HSE06 hybrid DFT run on m-hafnia, (Nᵢ + Nᵢ) complex (remark: N_i–N_i(-6) can rearrange into a lower defect; N_i–N_i(-6) is lower with its parts further apart; the host may rearrange around N_i–N_i(-6); N_i–N_i(-6) may not be converged; shallow levels aren't counted) finished: lowest stable charge = -6 e